formula & symmetry & method & result \\
\hline
HgCd4Te5 & I-4m2 & r²SCAN+rVV10 & unit cell volume 692.4 Å³; number of formula units Z 2 \\
NaInCl4 & P3m1 & PBE+D3(BJ) & unit cell volume (Z = 1) 146.0 Å³; volume per atom 24.33 Å³ \\
Cl1 K1 Rb2 S3 Si1 & Cm & DFT-LDA & unit cell volume 427.8 Å³; number of formula units Z 2 \\
hexagonal AuYSb & P6$_{3}$/mmc & r²SCAN & unit cell volume 295.2 Å³; number of formula units Z 4 \\
monoclinic AsI & C2/m & r²SCAN+rVV10 & unit cell volume (Z = 8) 520.0 Å³; volume per atom 32.50 Å³ \\
triclinic Sn$_{12}$AgSr$_{3}$O$_{16}$ & P1 & r²SCAN & unit cell volume 600.3 Å³; number of atoms in the cell 32 \\
orthorhombic W$_{2}$VB$_{4}$ & Immm & r²SCAN & unit cell volume (14 atoms) 130.1 Å³ \\
tetragonal Al$_{3}$CdCu$_{2}$PS$_{5}$ & P$\bar{4}$ & r²SCAN & unit cell volume 947.0 Å³; number of atoms in the cell 48 \\
orthorhombic NiPtCo$_{2}$ & Pmmm & SOGGA & unit cell volume 46.47 Å³; number of formula units Z 1 \\
triclinic TiGeSi$_{2}$N$_{4}$O$_{2}$ & P1 & GGA-PBE & unit cell volume 135.5 Å³; number of formula units Z 1 \\
FePtPdMn & I-4m2 & PET-OMat-S (machine-learned potential) & unit cell volume (Z = 2) 115.1 Å³; volume per atom 14.38 Å³ \\
monoclinic W$_{2}$Hf$_{2}$C$_{3}$ & C2/m & r²SCAN & unit cell volume (14 atoms) 178.6 Å³; volume per atom 12.76 Å³ \\